With LDA, we obtain for Mo2Co2Ni in I4/mmm (remark: another spin order may be lower) a net magnetic moment per formula unit of 2.34 μB.

Calculations on Fe14AlGe in Cmmm with HSE yield a total magnetic moment per formula unit of 39.87 μB.

Calculations on CoIr2Pd2 in I4/mmm with optPBE-vdW (remark: another spin order may be lower) yield a total spin moment of 0.94 μB/formula unit.

With r2SCAN+rVV10, we obtain for NdSbO4 in P21/c (remark: 4f moments left out) a total magnetic moment per formula unit of 0.00 μB.

Calculations on Sc2InS in R-3m with r²SCAN yield a total spin moment per formula unit of 0.00 μB.

With r2SCAN+rVV10, we obtain for CdGaAsS in R3m a net magnetic moment of 0.00 μB per formula unit.

Calculations on CrBiTe2 in R-3m with GGA-PBEsol yield a total magnetic moment of 0.00 μB per formula unit.

Calculations on Sr2CaWO6 in P21/c with PBE0 yield a total spin moment of 0.00 μB/formula unit.

With vdW-DF-cx, we obtain for Fe2GaSb in Pmn21 (remark: another spin order may be lower) a net magnetic moment of 3.69 μB/formula unit.

Calculations on K4Y3PaS8 in R-3m with r2SCAN+rVV10 yield a total magnetic moment of 1.71 μB/formula unit.

With r2SCAN+rVV10, we obtain for Mg4PoSe3 in Pmn21 a net magnetic moment of 0.00 μB per formula unit.

Calculations on SrAu2(SO4)4 in Fddd with HSE yield a net moment of 0.00 μB per formula unit.

With r²SCAN, we obtain for TaV2C2 in R-3m a net moment of 0.00 μB/formula unit.

With GGA-PBEsol, we obtain for MnCd4S5 in P3m1 (remark: another spin order may be lower) a total spin moment per formula unit of 5.0 μB.

With r²SCAN, we obtain for BaSbS2I in Cmcm a total magnetic moment of 0.00 μB per formula unit.

Calculations on TaTeI3 in C2/m with r2SCAN+D4 yield a total magnetic moment per formula unit of 0.1 μB.